Formula & Symmetry & Theory & Ratio of absorption cross-section to particle volume for a small sphere suspended in water at wavelengths of 400 to 700 nm [μm²/μm³] & Ratio of absorption cross-section to particle volume for a small sphere suspended in water at wavelengths of 700 to 1350 nm [μm²/μm³] \\
\hline
Ca2Au4Zn3Al & P-4m2 & r2SCAN & 23 & 2.8 \\